First-principles data

| Compound | Space group | Functional | Remark | Result |
|---|---|---|---|---|
| TlC3H2Se | P-1 | HSE06 with spin–orbit coupling | - | electrical conductivity per relaxation time σ/τ of the undoped material in its most conductive direction at 900 K 0.00017 ×10¹⁸ per Ω m s; relaxation-time-normalized conductivity at 900 K (undoped, second-highest principal value) 0.00015 ×10¹⁸ per Ω m s; σ3/τ (undoped, 900 K) 3e-05 ×10¹⁸ per Ω m s |
| WSe2 | P-6m2 | r2SCAN with spin–orbit coupling | The undoped crystal's own electrons and holes change the coefficient by 10 μV/K or more up to 10¹⁸ per cm³ at 900 K, and the second set's often at heavier doping and lower temperature too. Those values hang on the gap, and on giving electrons and holes the same relaxation time. r2SCAN usually makes a gap too narrow. HSE06 gives these bands a gap of 1.42 eV | intrinsic electrical conductivity in the a direction divided by the relaxation time at 600 K 0.00022 ×10¹⁸ per Ω m s; intrinsic electrical conductivity in the a direction divided by the relaxation time at 900 K 0.016 ×10¹⁸ per Ω m s |